| compound | symmetry | case | method | mean IS (vs. InSb) [mm/s] |
|---|---|---|---|---|
| lanthanum nickel palladium antimonide La2NiPdSb2 | P-6m2 | Sb-121 Moessbauer spectrometry | r2SCAN meta-GGA | 2.07 |